monoclinic Na(C2H5O2N)(NO3) in Cc, monoclinic by r²SCAN (remark: signs depend on the cell's orientation) → SHG coefficient d32 -0.43 pm/V, SHG coefficient d31 0.41 pm/V, SHG coefficient d33 0.37 pm/V, SHG coefficient d13 -0.26 pm/V, SHG coefficient d12 0.25 pm/V, SHG coefficient d11 -0.24 pm/V
triclinic Sb6O5F8 in P1, triclinic by r²SCAN (remark: signs depend on the cell's orientation) → SHG coefficient d14 0.45 pm/V, SHG coefficient d16 -0.34 pm/V, SHG coefficient d23 -0.24 pm/V, SHG coefficient d12 -0.21 pm/V
monoclinic SrAl2O4 in C2, monoclinic by r²SCAN (remark: signs depend on the cell's orientation) → SHG coefficient d23 0.49 pm/V, SHG coefficient d14 -0.16 pm/V, SHG coefficient d22 0.09 pm/V, SHG coefficient d16 -0.08 pm/V
monoclinic ZnH4C4O4 in C2, monoclinic by r²SCAN (remark: signs depend on the cell's orientation) → SHG coefficient d16 0.82 pm/V, SHG coefficient d23 -0.67 pm/V, SHG coefficient d22 -0.50 pm/V, SHG coefficient d14 0.25 pm/V
monoclinic Ag2Al2Te3S in C2, monoclinic by r²SCAN (remark: signs depend on the cell's orientation) → SHG coefficient d23 22.5 pm/V, SHG coefficient d14 19.9 pm/V, SHG coefficient d16 -14.7 pm/V, SHG coefficient d22 6.89 pm/V
half-Heusler ZrCoBi by r²SCAN (remark: signs depend on the cell's orientation) → SHG coefficient d14 -49.1 pm/V
CuAu-ordered In0.5Ga0.5P in P-4m2, tetragonal by r²SCAN (remark: signs depend on the cell's orientation) → SHG coefficient d31 -57.5 pm/V
MgBe2Se3 in Cc by r²SCAN (remark: signs depend on the cell's orientation) → SHG coefficient d33 -3.31 pm/V, SHG coefficient d11 3.19 pm/V, SHG coefficient d12 -2.94 pm/V, SHG coefficient d32 2.17 pm/V, SHG coefficient d31 2.14 pm/V, SHG coefficient d13 -0.22 pm/V
orthorhombic Ba2MgBiSb in Cmc2_1, orthorhombic by r²SCAN (remark: signs depend on the cell's orientation) → SHG coefficient d32 -16.3 pm/V, SHG coefficient d33 -9.02 pm/V, SHG coefficient d31 -0.70 pm/V
monoclinic Bi6HfO8(PO4)2 in C2, monoclinic by r²SCAN (remark: signs depend on the cell's orientation) → SHG coefficient d22 -1.57 pm/V, SHG coefficient d23 -0.87 pm/V, SHG coefficient d16 -0.23 pm/V, SHG coefficient d14 0.02 pm/V
Nb12MoO33 in P1 by r²SCAN (remark: signs depend on the cell's orientation) → SHG coefficient d33 0.00 pm/V, SHG coefficient d16 0.00 pm/V, SHG coefficient d23 0.00 pm/V, SHG coefficient d32 0.00 pm/V
dravite tourmaline NaMg3Al6Si6O18(BO3)3(OH)4 by r²SCAN (remark: signs depend on the cell's orientation) → SHG coefficient d33 0.53 pm/V, SHG coefficient d22 0.31 pm/V, SHG coefficient d31 -0.06 pm/V